First-principles data

r2SCAN+rVV10 predicts that triclinic C$_{22}$H$_{14}$Br$_{2}$O$_{2}$ (space group P-1, triclinic) has a carbon 2p occupation number per atom of 2.7, an occupied C 2p band center relative to the valence band maximum of -5.49 eV, a hydrogen 1s occupation number per atom of 0.7, an occupied H 1s band center relative to the valence band maximum of -6.21 eV, an oxygen 2p occupation number per atom of 4.4 and an occupied O 2p band center relative to the valence band maximum of -4.78 eV.
r2SCAN+U gives MgNiPtO4 (space group Imma) a nickel 3d occupation number per atom of 8.2, an occupied Ni 3d band center relative to the valence band maximum of -3.04 eV, a platinum 5d occupation number per atom of 7.6, an occupied Pt 5d band center relative to the valence band maximum of -4.36 eV, an oxygen 2p occupation number per atom of 5.1 and an occupied O 2p band center relative to the valence band maximum of -4.27 eV.
r2SCAN+rVV10 gives orthorhombic CdAgTl$_{2}$Br$_{5}$ (space group Cmc2$_{1}$, orthorhombic) a thallium 6s occupation number per atom of 2.0, an occupied Tl 6s band center relative to the valence band maximum of -3.74 eV, a thallium 6p occupation number per atom of 0.9, a silver 4d occupation number per atom of 9.9, an occupied Ag 4d band center relative to the valence band maximum of -2.21 eV and a cadmium 4d occupation number per atom of 10.
r²SCAN predicts that orthorhombic RhNb$_{5}$ (space group Cmmm, orthorhombic) has a niobium 4d occupation number per atom of 4.2, a centroid of the occupied Nb 4d PDOS (E$_{F}$ = 0) of -2.06 eV, a rhodium 4d occupation number per atom of 8.1 and a centroid of the occupied Rh 4d PDOS (E$_{F}$ = 0) of -3.43 eV.
r²SCAN predicts that Y12Ni5In (space group Immm) has an yttrium 4d occupation number per atom of 2.1, a centroid of the occupied Y 4d PDOS (E$_{F}$ = 0) of -1.48 eV, a nickel 3d occupation number per atom of 8.9, a centroid of the occupied Ni 3d PDOS (E$_{F}$ = 0) of -2.04 eV, an indium 5s occupation number per atom of 1.2 and a centroid of the occupied In 5s PDOS (E$_{F}$ = 0) of -5.61 eV.
r2SCAN+U predicts that Dy₂CuGe₄O₁₂ (space group P1̄) has a dysprosium 5d occupation number per atom of 1.1, an occupied Dy 5d band center relative to the valence band maximum of -2.83 eV, a copper 3d occupation number per atom of 9.2, an occupied Cu 3d band center relative to the valence band maximum of -3.01 eV, a germanium 4s occupation number per atom of 0.5 and an occupied Ge 4s band center relative to the valence band maximum of -7.40 eV.
r2SCAN+U predicts that trigonal MnCuAsO$_{6}$ (space group P-31c, trigonal) has an arsenic 4p occupation number per atom of 1.1, a centroid of the occupied As 4p PDOS (E$_{F}$ = 0) of -5.94 eV, an oxygen 2p occupation number per atom of 4.9 and a centroid of the occupied O 2p PDOS (E$_{F}$ = 0) of -3.27 eV.
r²SCAN gives cubic Ca$_{8}$N$_{4}$Se (space group F-43m, cubic) a nitrogen 2p occupation number per atom of 4.9, an occupied N 2p band center relative to the valence band maximum of -1.92 eV, a selenium 4p occupation number per atom of 5.4 and an occupied Se 4p band center relative to the valence band maximum of -3.62 eV.